Computed values

According to DFT (r2SCAN), MnNi5P [P4/mmm] has a μ_0M_s of 0.66 T and a P(EF) of 14 %. At the r2SCAN+rVV10 level, orthorhombic Y₃SbP [Pnma, no. 62] shows a μ_0M_s of 0.017 T and a P(EF) of -10 %.